Simulation summary

r2SCAN+U gives GdCuO2 (R-3m) a unit-cell volume (hexagonal axes, Z = 3) of 192.6 Å³. r2SCAN+U predicts that Li2O6TcW (Pc) has a unit-cell volume (Z = 2) of 203.2 Å³ and a volume per atom of 10.16 Å³. revTPSS gives Cu2RbS4V (Ama2) a unit-cell volume (Z = 4) of 737.6 Å³ and a volume per atom of 23.05 Å³. PBEsol gives lead(IV) sulfide (I4/mcm) a unit-cell volume (12 atoms) of 275.0 Å³. r²SCAN predicts that Cl3LiNb (P63/mmc) has a unit-cell volume of 281.5 Å³, a number of atoms in the cell of 10 and a volume per atom of 28.15 Å³. r2SCAN+rVV10 gives C2CaLiN (R3m) a unit-cell volume (hexagonal axes) of 188.8 Å³ and a number of atoms in the cell of 15. r²SCAN predicts that Ag2Au2Ba (I4/mmm) has a unit-cell volume of 242.3 Å³ and a number of formula units Z of 2. rev-vdW-DF2 predicts that Hf2S2Se4V (Cm) has a unit-cell volume (18 atoms) of 399.7 Å³. PBEsol+D3(BJ) predicts that Bi3Mg4SbSr2 (Amm2) has a unit-cell volume of 563.2 Å³ and a number of atoms in the cell of 20. PBEsol gives HZO (I41/a) a unit-cell volume (24 atoms) of 263.8 Å³. PBE predicts that VOF (P42/m) has a unit-cell volume (Z = 4) of 133.6 Å³. PBE gives Ga3Ta (I4/mmm) a unit-cell volume of 128.4 Å³ and a number of formula units Z of 2. r²SCAN gives Al4GaN5 (I4/m) a unit-cell volume of 169.2 Å³ and a number of formula units Z of 2. r²SCAN gives Al4CoIrNi2 (R-3m) a unit-cell volume (hexagonal axes) of 295.0 Å³, a number of formula units Z of 3 and a volume per atom of 12.29 Å³. PET-OMat-S (machine-learned potential) predicts that Zr3HfCu2 (P4/mmm) has a unit-cell volume of 114.9 Å³ and a number of formula units Z of 1. PBE predicts that sodium oxide (Pn-3m) has a unit-cell volume of 129.0 Å³, a number of atoms in the cell of 6 and a volume per atom of 21.50 Å³. r²SCAN gives HfMn (Pm-3m) a unit-cell volume of 35.68 Å³, a number of formula units Z of 1 and a volume per atom of 17.84 Å³. PBEsol predicts that AlCaGaS4 (P4/nbm) has a unit-cell volume (Z = 2) of 297.8 Å³ and a volume per atom of 21.27 Å³. PBE predicts that Fe8Pt4SiSn4 (I4/m) has a unit-cell volume of 521.6 Å³ and a number of formula units Z of 2. r²SCAN predicts that NiSn2 (Fm-3m) has a unit-cell volume of 240.9 Å³ and a number of formula units Z of 4. LDA predicts that AsAuBa (P63/mmc) has a unit-cell volume (6 atoms) of 156.2 Å³. PBE gives BPt2 (P63/mmc) a unit-cell volume of 78.00 Å³ and a number of atoms in the cell of 6. HSE06 predicts that Y4HfZr3Sb4 (C2/m) has a unit-cell volume of 603.5 Å³ and a number of formula units Z of 2. MACE-MPA-0 (machine-learned potential) gives Al2FeIr2MnTa2 (P-4m2) a unit-cell volume (8 atoms) of 113.2 Å³. PBE gives Ga5AlSb6 (C222) a unit-cell volume (Z = 2) of 721.8 Å³. MACE-MPA-0 (machine-learned potential) gives CaPdY2 (P4/mmm) a unit-cell volume of 119.2 Å³ and a number of formula units Z of 1. r²SCAN gives CoCu4Ti3 (P4mm) a unit-cell volume of 104.7 Å³ and a number of atoms in the cell of 8. PET-OMat-S (machine-learned potential) predicts that Nb2W2As3P5 (Cm) has a unit-cell volume of 396.4 Å³, a number of formula units Z of 2 and a volume per atom of 16.51 Å³. r²SCAN gives Ga3LiMg2 (P63/mmc) a unit-cell volume (Z = 2) of 212.3 Å³. PET-OMat-S (machine-learned potential) gives AgBi2S3Cl (P21/m) a unit-cell volume of 337.6 Å³, a number of formula units Z of 2 and a volume per atom of 24.11 Å³. SevenNet-l3i5 (machine-learned potential) gives Al2Mo (P-3m1) a unit-cell volume (Z = 1) of 45.68 Å³. HSE06 gives CoCuNbNi (Pmmm) a unit-cell volume of 49.06 Å³, a number of atoms in the cell of 4 and a volume per atom of 12.26 Å³.